r²SCAN+rVV10 predicts that Bi5Na2 (P4/mbm) has a magnetic moment of 0.00 μB per formula unit. r²SCAN+rVV10 predicts that NaSb2Te4 (R-3m) has a magnetic moment of 0.00 μB per formula unit.